DFT results

r²SCAN+rVV10 predicts that F4Pb in I41/amd, No. 141 has a unit cell volume (Z = 4) of 257.6 Å³.
r²SCAN+D3(BJ)-ATM gives AgNa2BiBr6 in R3 a unit cell volume (hexagonal axes, Z = 3) of 901.8 Å³.
DFT (LDA) gives Cd3Mg in Pm-3m, No. 221 a unit cell volume of 77.98 Å³ and a number of formula units Z of 1.
DFT (r2SCAN) gives Mn2Fe5Al in P4/mmm a unit cell volume (8 atoms) of 100.2 Å³.
DFT-PBEsol predicts that In5N2Sb3 in Immm, No. 71 (remark: doubtful: the cells may differ in a second way, such as a distortion that only some of them made, so their differences needn't come from the stated change) has a unit cell volume of 433.2 Å³ and a number of atoms in the cell of 20.
DFT (r2SCAN) predicts that Ba12InSi5 in Immm, No. 71 has a unit cell volume (Z = 2) of 1494 Å³ and a volume per atom of 41.50 Å³.
SCAN gives Ag2GeHgS4 in I-42m, No. 121 a unit cell volume (Z = 2) of 366.1 Å³.
DFT (r2SCAN) predicts that CsNaTe in P63/mmc, No. 194 has a unit cell volume (Z = 2) of 255.2 Å³.
rSCAN predicts that Al2AsGaP2 in I-4m2, No. 119 has a unit cell volume of 255.3 Å³, a number of formula units Z of 2 and a volume per atom of 21.27 Å³.
hybrid DFT (HSE06) gives Al3AsInP2Sb in Cm, No. 8 a unit cell volume of 388.5 Å³, a number of atoms in the cell of 16 and a volume per atom of 24.28 Å³.
DFT (r2SCAN) predicts that Ba2Cu2Sr in P4/mbm, No. 127 has a unit cell volume (Z = 2) of 354.7 Å³ and a volume per atom of 35.47 Å³.
hybrid DFT (HSE06) gives luberoite (Pt5Se4) a unit cell volume (18 atoms) of 333.4 Å³.
DFT (r2SCAN) gives B2 NpSe a unit cell volume (Z = 1) of 46.61 Å³ and a volume per atom of 23.30 Å³.
optB86b-vdW gives Ru2VZr in P4/mmm, No. 123 a unit cell volume of 61.08 Å³, a number of atoms in the cell of 4 and a volume per atom of 15.27 Å³.
DFT (r2SCAN) gives F6GaY in Fm-3m, No. 225 a unit cell volume (Z = 4) of 533.8 Å³ and a volume per atom of 16.68 Å³.
HSE06+D3 predicts that GdRu2 in P63/mmc has a unit cell volume of 204.1 Å³ and a number of atoms in the cell of 12.
DFT (r2SCAN) predicts that AsSi2TeTi2 in P4/nmm, No. 129 has a unit cell volume of 205.4 Å³, a number of atoms in the cell of 12 and a volume per atom of 17.12 Å³.
PET-OMAD-S (machine-learned potential) predicts that L12 Pd3Sn in Pm-3m, No. 221 has a unit cell volume (Z = 1) of 62.67 Å³.
r²SCAN+rVV10 gives Na2SnSe2S in Cc a unit cell volume of 620.2 Å³ and a number of atoms in the cell of 24.
DFT-PBEsol predicts that InAl3N4 in Pmm2 has a unit cell volume of 92.48 Å³, a number of formula units Z of 1 and a volume per atom of 11.56 Å³.
rev-vdW-DF2 gives Ba2CN2H2 in P-3m1 a unit cell volume (7 atoms) of 141.9 Å³.
EAM (force field) predicts that Cu8Ti3 in C2/m, No. 12 has a unit cell volume (Z = 2) of 299.9 Å³.
DFT (r2SCAN) predicts that Al8YZr3 in R3m, No. 160 has a unit cell volume (hexagonal axes, 36 atoms) of 655.6 Å³ and a volume per atom of 18.21 Å³.
hybrid DFT (HSE06) gives AgPd in P-6m2, No. 187 a unit cell volume of 32.38 Å³, a number of atoms in the cell of 2 and a volume per atom of 16.19 Å³.